Calculated properties

[r2SCAN+U] FrMnHP3O10 (space group C2): energy separation to the next valence band of the same spin = 0.85 eV
[r²SCAN] Lu₂HgO₄ (space group C2/m): magnetic moment per atom = 0.00 μ_B/atom